First-principles data

| crystal | space group | system | method | result |
|---|---|---|---|---|
| monoclinic BeB2O4 | Pc, no. 7 | - | r2SCAN, harmonic | ZPVE (r²SCAN) 130.9 meV/atom; S_vib(298 K, r2SCAN) 44.1 J/(mol K) |
| tetragonal Al7Ga8BiAg16Te32 | I-4, no. 82 | - | r2SCAN+rVV10, harmonic | ZPVE (r²SCAN) 23.4 meV/atom; S_vib(298 K, r2SCAN) 2816 J/(mol K) |
| Mg26HgSe27 | Fm-3m | - | r2SCAN, harmonic | ZPVE (r²SCAN) 30.1 meV/atom; S_vib(298 K, r2SCAN) 1836 J/(mol K) |
| monoclinic V2In2O7 | C2/m, no. 12 | - | harmonic phonons (r2SCAN, with PBEsol+U's Born charges) | ZPVE (r²SCAN) 67.8 meV/atom; S_vib(298 K, r2SCAN) 212 J/(mol K); harmonic vibrational heat capacity at 298 K calculated with r2SCAN 208 J/(mol K) |
| monoclinic Al18In17BP36 | Pm, no. 6 | element: B | r2SCAN, harmonic | ZPVE (r²SCAN) 48.7 meV/atom; S_vib(298 K, r2SCAN) 1829 J/(mol K); average vibrational frequency of B (r2SCAN) 489 cm⁻¹; boron mean force constant ⟨F⟩ calculated with r2SCAN 160 N/m |
| rhombohedral SiTe2 | R3, no. 146 | - | r2SCAN+rVV10, harmonic | ZPVE (r²SCAN) 31.4 meV/atom; S_vib(298 K, r2SCAN) 120.6 J/(mol K) |
| V2AlB6 | P6/mmm | - | r2SCAN, harmonic | ZPVE (r²SCAN) 99.4 meV/atom; S_vib(298 K, r2SCAN) 97.2 J/(mol K) |